DFT results

[DFT-r2SCAN] In2LiSbO6 (space group P2_1, No. 4): volume = 11.9 Å³/atom